First-principles data

## rhombohedral BeCd₃SeTe₃ (R3m, rhombohedral)
N12 results
cell volume (hexagonal axes, 24 atoms): 724.0 Å³

## tetragonal BaCuSeF (P4/nmm, tetragonal)
r2SCAN+D3(BJ) results
unit cell volume (8 atoms): 161.1 Å³

## monoclinic AgPb₇Al₁₆Se₁₆S₁₆ (P2, monoclinic)
HSEsol results
cell volume V (Z = 1): 1338 Å³

## rhombohedral ordered KBa₁.₅Sr₁.₅ (R3m, rhombohedral)
PET-OMAD-S (machine-learned potential) results
volume of the conventional unit cell (hexagonal axes): 1425 Å³
number of atoms in the cell: 24
volume per atom: 59.39 Å³

## triclinic Na₄PuO₄(OH)₃·2H₂O (P-1, triclinic)
r2SCAN results
unit cell volume: 457.0 Å³
number of formula units Z: 2

## tetragonal NbCuGe (niobium copper germanide) (P4/nmm, tetragonal)
r2SCAN results
unit-cell volume (6 atoms): 88.32 Å³
volume per atom: 14.72 Å³

## cubic Pb₂FeTeO₆ (Fm-3m, cubic)
PBEsol results
conventional cell volume (40 atoms): 518.8 Å³
volume per atom: 12.97 Å³

## cubic MgHfRuCu intermetallic (F-43m, cubic)
rSCAN results
volume of the unit cell: 253.7 Å³
number of formula units Z: 4

## quartz (SiO₂) (P3₁21, trigonal)
BKS (force field) results
cell volume V: 114.5 Å³
number of formula units Z: 3

## monoclinic Zn₂ScPd₂ intermetallic (C2/m, monoclinic)
LDA results
unit cell volume: 146.1 Å³
number of atoms in the cell: 10

## cubic ZrNbMoCu intermetallic (F-43m, cubic)
r2SCAN results
volume of the unit cell: 270.8 Å³
number of atoms in the cell: 16
volume per atom: 16.93 Å³

## NiAs-type AlAs
LDA results
cell volume (Z = 2): 70.99 Å³

## tetragonal TaPt₈ intermetallic (I4/mmm, tetragonal)
HSE06 results
conventional cell volume: 275.0 Å³
number of formula units Z: 2
volume per atom: 15.28 Å³

## rhombohedral GaAl(BO₃)₂ (R-3, rhombohedral)
r2SCAN results
unit cell volume (hexagonal axes): 246.9 Å³
number of atoms in the cell: 30

## α-BaZn2As2 (Pnma)
r2SCAN results
cell volume V (20 atoms): 463.2 Å³

## hexagonal TiMg₂ intermetallic (P6/mmm, hexagonal)
MACE-MPA-0 (machine-learned potential) results
volume of the unit cell (3 atoms): 60.86 Å³
volume per atom: 20.29 Å³

## tetragonal CrPd₄Cu intermetallic (P4/mmm, tetragonal)
r2SCAN results
volume of the conventional unit cell: 84.96 Å³
number of formula units Z: 1

## cubic Sr₃PbO₄ (strontium lead oxide) (Pm-3m, cubic)
r2SCAN results
unit-cell volume: 138.7 Å³
number of atoms in the cell: 8
volume per atom: 17.34 Å³

## 1T-IrTe₂
SevenNet-0 (machine-learned potential) results
unit-cell volume (Z = 1): 75.24 Å³

## PtS (P42/mmc)
r2SCAN+D4 results
cell volume (4 atoms): 73.96 Å³

## Hf2ZrTiO8 (Cmmm)
PBEsol results
cell volume V: 286.1 Å³
number of formula units Z: 2
volume per atom: 11.92 Å³

## Zr4SeS3 (I4mm)
SOGGA results
unit-cell volume: 283.5 Å³
number of formula units Z: 2
volume per atom: 17.72 Å³

## orthorhombic Cd₃SnSe₃Te (Amm2, orthorhombic)
PBEsol results
unit cell volume: 390.6 Å³
number of formula units Z: 2
volume per atom: 24.41 Å³

## orthorhombic Co₂C (cobalt carbide) (Pnnm, orthorhombic)
PBEsol results
conventional cell volume: 52.69 Å³
number of atoms in the cell: 6